DFT results

Calculations on TiRhP (P6̄2m, no. 189) with DFT-r2SCAN yield a real part of the dielectric function at 633 nm of 3.8 and an ε2 at 633 nm of 17.
Calculations on Sc₄Au₅In (P4/mmm, no. 123) with DFT-r2SCAN yield a real part of the dielectric function at 633 nm of -4.7 and an ε2 at 633 nm of 12.
With DFT-r2SCAN, we obtain for ordered Mg₀.₅Zn₀.₅Ru (P4mm, no. 99) a real part of the dielectric function at 633 nm of 9.4 and an ε2 at 633 nm of 55.
Calculations on Ca₂MgScSe₄ (P2/m, no. 10) with DFT-r2SCAN yield a real part of the dielectric function at 633 nm of 3.6 and an ε2 at 633 nm of 0.98.
Calculations on MoMn₂PtN (P4/mmm, no. 123) with DFT-r2SCAN yield a real part of the dielectric function at 633 nm of -2.5 and an ε2 at 633 nm of 16.
With DFT-r2SCAN, we obtain for HfTi₂Mo (P4/mmm, no. 123) a real part of the dielectric function at 633 nm of -2.0 and an ε2 at 633 nm of 23.
Calculations on Nb6InSn (Pm-3) with DFT-r2SCAN yield a real part of the dielectric function at 633 nm of -2.2 and an ε2 at 633 nm of 27.
Calculations on Sn₆PSe₃S₂ (C2/m, no. 12) with r2SCAN+rVV10 yield a real part of the dielectric function at 633 nm of 18 and an ε2 at 633 nm of 33.